Crystal, Space group, Functional, Elastic Debye temperature [K]
ScHfIr2, I4/mmm, PBEsol, 292.4
B11 TiAu, P4/nmm, r²SCAN, 305.9
orthorhombic radium strontium selenide (Ra3SrSe4), Cmmm, PBEsol, 187.1
monoclinic Sc4GeAsTe2, P2/m, HSE06, 360.1